Computed values

At the OFR2 level, a Cr-on-Fe substitution (Cr_Fe) in cubic V3Fe (Pm-3n) (sublattice concentration 1/8) (remark: doubtful: it includes the strain energy of another functional's geometry) shows a ΔE_sub of 0.78 eV.

According to r²SCAN, monoclinic Cu2AlS3 (Cc) has a reflectivity (450 nm) of 12 %, a reflectivity (550 nm) of 11 %, a reflectivity (633 nm) of 6 % and a reflectivity (650 nm) of 6 %.